ordered Cd₀.₂₅Hg₀.₂₅Zn₀.₅Te (Cm), biaxially strained by +0.5% in the (001) plane by DFT-PBEsol => atomic volume 31.2 Å³/atom
O (P42/mnm) by r²SCAN+D3(BJ)-ATM => atomic volume 18.0 Å³/atom